First-principles data

CeTeI (space group Pmmn)
functional: r2SCAN+rVV10
magnetic moment: 0.00 μB per formula unit

Sr₂HfIrO₆ (space group C2/m, No. 12)
functional: r2SCAN meta-GGA
magnetic moment: 1.0 μB per formula unit

MgFeRu₄Sb₂ (space group I4₁/amd, No. 141)
functional: r2SCAN+rVV10
magnetic moment: 4.10 μB per formula unit

FeNb2Se4 (space group Cm)
functional: r2SCAN meta-GGA
magnetic moment: 0.72 μB per formula unit